DFT results

cubic barium metatitanate by PBEsol+U => unit cell volume 63.83 Å³, number of formula units Z 1
arsenous iodide (AsI₃) in R3̄ by vdW-DF3-opt2 (remark: it relaxed far from the starting structure) => volume of the conventional unit cell (hexagonal axes, Z = 6) 873.1 Å³, volume per atom 36.38 Å³
intermetallic Th₁₀Pt₈Sn₅ in I4/mcm by DFT (r2SCAN) => unit cell volume 2322 Å³, number of atoms in the cell 92
Li6PO5Br in F-43m by SG4 => cell volume (52 atoms) 567.6 Å³
Am2AsP in P4/mmm by DFT (r2SCAN) => unit cell volume 101.3 Å³, number of atoms in the cell 4
Sn₃SSe₅ in Cm by r²SCAN+D3(BJ) => cell volume V (Z = 2) 464.3 Å³, volume per atom 25.80 Å³
LaNi4Zn in P-6m2 by PET-OMat-S (machine-learned potential) => volume of the conventional unit cell (Z = 1) 88.95 Å³
intermetallic IrBe in Pm3̄m by DFT-PBE => cell volume (Z = 1) 21.94 Å³
intermetallic BaIn₆Al₂ in P4/mmm by MS-B86bl => volume of the conventional unit cell 239.4 Å³, number of formula units Z 1
intermetallic PtCu in Pmmn by DFT-PBEsol => cell volume V 53.52 Å³, number of formula units Z 2
LiCaPtSb (lithium calcium platinum antimonide) in F4̄3m by r²SCAN+rVV10 => unit-cell volume 301.0 Å³, number of atoms in the cell 16
Ca2SBr2 in P-3m1 by r²SCAN+rVV10 => unit cell volume 140.6 Å³, number of formula units Z 1, volume per atom 28.11 Å³
Ca₃CuAsSe₂ in P6₃/mmc by r²SCAN+rVV10 => volume of the conventional unit cell (14 atoms) 323.1 Å³, volume per atom 23.08 Å³
Ag₂In₂SeS₃ in C2 by DFT (LDA) => conventional cell volume 385.2 Å³, number of formula units Z 2, volume per atom 24.07 Å³
intermetallic NbFe₂In in Fm3̄m by OFR2 => unit cell volume 222.3 Å³, number of atoms in the cell 16
CrNiP in Pnma by DFT (r2SCAN) => unit cell volume 142.1 Å³, number of atoms in the cell 12